DFT results

Formula; Space group; Functional; Remark; me* [m_e]
orthorhombic Al2PAs; Pmn2_1, no. 31; r2SCAN+rVV10; doubtful; 0.32